DFT results

Task: estimate the r2SCAN meta-GGA result for Sc3GeSe2 (Immm).
Answer: volume of the unit cell (Z = 2) 247.8 Å³ and volume per atom 20.65 Å³

Q: What does MACE-MPA-0 (machine-learned potential) give for tetragonal Rh3CuAl4 (P4/mmm)?
A: The volume of the unit cell (8 atoms) is 107.3 Å³ and the volume per atom is 13.42 Å³.

Task: estimate the r2SCAN meta-GGA result for Na6Si2O7 (P-1).
Answer: volume of the unit cell (30 atoms) 372.6 Å³

Task: estimate the DFT (PBEsol) result for hexagonal Ti5PS4 (P-6m2).
Answer: volume of the unit cell (Z = 1) 144.8 Å³ and volume per atom 14.48 Å³

Task: estimate the r2SCAN meta-GGA result for orthorhombic Nb4VW3 (Cmmm).
Answer: volume of the unit cell 263.8 Å³, number of formula units Z 2 and volume per atom 16.49 Å³

Q: What does r2SCAN meta-GGA give for rhombohedral Rb4La3PuO8 (R-3m)?
A: The volume of the unit cell (hexagonal axes, 48 atoms) is 933.1 Å³.

Task: estimate the GFN1-xTB (tight binding) result for In6P5As (Pmm2).
Answer: volume of the unit cell (Z = 1) 321.9 Å³ and volume per atom 26.83 Å³

Q: What does r2SCAN meta-GGA give for monoclinic PdZrO3 (P21)?
A: The volume of the unit cell (80 atoms) is 941.6 Å³.

Task: estimate the rVV10 result for monoclinic SnGeSb4Se8 (C2/m).
Answer: volume of the unit cell 774.1 Å³ and number of formula units Z 2

Task: estimate the r²SCAN+D3(BJ)-ATM result for rhombohedral In3GaS6 (R3).
Answer: volume of the unit cell (hexagonal axes) 630.0 Å³, number of formula units Z 3 and volume per atom 21.00 Å³

Task: estimate the r2SCAN meta-GGA result for cubic NaCa7 (Fm-3m).
Answer: volume of the unit cell (Z = 4) 1364 Å³

Q: What does DFT (PBEsol) give for TaRuO4 (P21/c)?
A: The volume of the unit cell is 120.7 Å³ and the number of formula units Z is 2.

Q: What does r2SCAN meta-GGA give for tetragonal AcPdAlSi2 (I4mm)?
A: The volume of the unit cell is 200.8 Å³, the number of atoms in the cell is 10 and the volume per atom is 20.08 Å³.

Task: estimate the DFT (PBE) result for orthorhombic ZrTi3Si4 (Cmc21).
Answer: volume of the unit cell 502.5 Å³ and number of atoms in the cell 32

Q: What does HSE06 hybrid DFT give for Cu2Zn3SiS6 (P31m)?
A: The volume of the unit cell (12 atoms) is 228.1 Å³.

Q: What does HSE06 hybrid DFT give for tetragonal La2Ni3MnSn4 (P-4m2) (remark: not the ground state)?
A: The volume of the unit cell (Z = 1) is 211.4 Å³ and the volume per atom is 21.14 Å³.